{"formula": "Hg2SeTe", "sg": "P3m1, #156", "xc": "GGA-PBE", "unit cell volume [Å³]": 135.6, "number of atoms in the cell": 4}
{"formula": "PbGeSe3", "sg": "R3m, #160", "xc": "rev-vdW-DF2", "unit cell volume (hexagonal axes, 15 atoms) [Å³]": 371.1}